DFT results

We ran HSE06 with spin–orbit coupling on CdCu₂Se₃SiTe [No. 8] and found that its n_i(900 K) is 8.7e+15 cm^-3.
When rhodium(III) oxide(II) is calculated with r²SCAN with spin–orbit coupling (remark: The undoped crystal's own electrons and holes change the coefficient by 10 μV/K or more up to 10¹⁸ per cm³ at 600 K and up to 10¹⁹ at 900 K, and the second set's often at heavier doping and lower temperature too. Those values, of which some even have their sign reversed, hang on the gap, and on giving electrons and holes the same relaxation time. r2SCAN usually makes a gap too narrow. HSE06 gives these bands a gap of 2.53 eV), the n_i(600 K) is 4.6e+16 cm^-3 and the n_i(900 K) is 2.4e+18 cm^-3.
We ran r²SCAN with spin–orbit coupling on ordered BaAgAs₀.₅P₀.₅ [No. 187] (remark: The undoped crystal's own electrons and holes change the coefficient by 10 μV/K or more up to 10¹⁸ per cm³ at 600 K and up to 10¹⁹ at 900 K, and the second set's often at heavier doping and lower temperature too. Those values hang on the gap, and on giving electrons and holes the same relaxation time. r2SCAN usually makes a gap too narrow. HSE06 gives these bands a gap of 0.74 eV) and found that its n_i(300 K) is 2.2e+15 cm^-3, its n_i(600 K) is 6.3e+17 cm^-3 and its n_i(900 K) is 6e+18 cm^-3.
When YAgMgTe3 [P21/m] is calculated with r²SCAN with spin–orbit coupling (remark: The undoped crystal's own electrons and holes change the coefficient by 10 μV/K or more up to 10¹⁸ per cm³ at 600 K and up to 10¹⁹ at 900 K, and the second set's often at heavier doping and lower temperature too. Those values, of which some even have their sign reversed, hang on the gap, and on giving electrons and holes the same relaxation time. r2SCAN usually makes a gap too narrow. HSE06 gives these bands a gap of 0.89 eV), the n_i(300 K) is 8.7e+13 cm^-3, the n_i(600 K) is 1e+17 cm^-3 and the n_i(900 K) is 1.6e+18 cm^-3.
When AgAl5Se8 [P-42m] is calculated with r²SCAN with spin–orbit coupling, the n_i(900 K) is 1.4e+15 cm^-3.
When ordered SnSe₀.₂₅S₀.₇₅ [No. 6] is calculated with r²SCAN with spin–orbit coupling (remark: The undoped crystal's own electrons and holes change the coefficient by 10 μV/K or more up to 10¹⁸ per cm³ at 900 K, and the second set's often at heavier doping and lower temperature too. Those values hang on the gap, and on giving electrons and holes the same relaxation time. r2SCAN usually makes a gap too narrow. HSE06 gives these bands a gap of 0.99 eV), the n_i(600 K) is 1.2e+16 cm^-3 and the n_i(900 K) is 3.5e+17 cm^-3.
We ran HSE06 with spin–orbit coupling on Ag₂HgS₂Se₂Si [No. 42] and found that its n_i(600 K) is 7.7e+14 cm^-3 and its n_i(900 K) is 5.1e+16 cm^-3.
When Ga4AsP3 [P-43m] is calculated with r²SCAN with spin–orbit coupling, the n_i(900 K) is 4.3e+15 cm^-3.